## MgSe in P6_3mc
MACE-MPA-0+D3(BJ) (machine-learned potential) results
unit cell volume: 208.7 Å³
number of formula units Z: 4

## ZnHgSeTe in P3m1
Stillinger-Weber (force field) results
unit cell volume: 110.8 Å³
number of formula units Z: 1

## Co3Se4 in C2/m
MACE-MPA-0 (machine-learned potential) results
unit cell volume: 229.2 Å³
number of formula units Z: 2

## Zr4AgIn in Cmmm
DFT-r2SCAN results
unit cell volume: 261.7 Å³
number of formula units Z: 2
volume per atom: 21.81 Å³